Zr63Ta31P6 metallic glass was studied in r2SCAN meta-GGA (remark: a learned potential made the glass), where its density equals 9.075 g/cm³, its mean coordination equals 12.303, its mean bond length equals 3.107 Å and its formation energy equals -0.021 eV/atom. W2Si3As3SeS3 in No. 146 was studied in r²SCAN+D4, where its density equals 5.45 g/cm³ and its energy above competing phases equals 32 meV/atom.